Calculated properties

P6/mmm TaB2(10-11) on R-3 Zn2SiO4(21-31) by r²SCAN+rVV10 → shortest distance across the interface 2.06 Å, interface dipole barrier -0.54 eV
SrAl2Te4 [I422] by r2SCAN meta-GGA → mean atomic volume 34 Å^3/atom
Mg3AgZn8 [#160] by r2SCAN meta-GGA → ρλ figure of merit along the worst transport axis 14.6 ×10⁻¹⁶ Ω m²
BaSrSi2 [#38] by r2SCAN meta-GGA → CIELAB lightness L* 69, redness (a*) 3, b* -1, C* (CIELAB color) 3
Ti2W7 [#164] by LAK → density of states N(E) averaged over approximately EF ± 0.2 eV 0.680 states/eV per atom
Rb2Nb3Br9 [#12] by r²SCAN+rVV10 → energy above hull (E_hull) 0.0 meV/atom, cohesive energy per atom 3.88 eV atom⁻¹, density 4.62 g/cm^3
LiSrYS3 [#12] by r²SCAN shifted to the HSE06 gap → long-wavelength index of refraction 2.23, ε∞ 4.98, real refractive index (589 nm) 2.34, birefringence Δn at long wavelengths 0.047, birefringence at 589 nm 0.056, Abbe number Vd 15
Ni7GaP2 [#139] by r2SCAN meta-GGA → PDOS(EF) of nickel 3d orbitals per eV per atom of Ni 0.52, PDOS(EF) of gallium 4s orbitals per eV per atom of Ga 0.056, PDOS(EF) of gallium 4p orbitals per eV per atom of Ga 0.15, PDOS(EF) of phosphorus 3p orbitals per eV per atom of P 0.35
Nb6FeNi [#200] by r²SCAN + spin-orbit coupling → orbital magnetic moment of iron with spins along the a axis 0.050 μ_B
V6SnSi [#200] by r2SCAN meta-GGA → net magnetization 0.2 Bohr magnetons per atom
Ga4AlSb4As [Imm2] by PET-OMat-S (machine-learned potential) → formation energy per atom -0.2 eV atom⁻¹
C2H8NO3P [#19] by r²SCAN+rVV10 shifted to the HSE06 gap → long-wavelength index of refraction 1.56, ε∞ 2.44, real refractive index (589 nm) 1.57, birefringence Δn at long wavelengths 0.022, birefringence at 589 nm 0.022, Abbe number Vd 76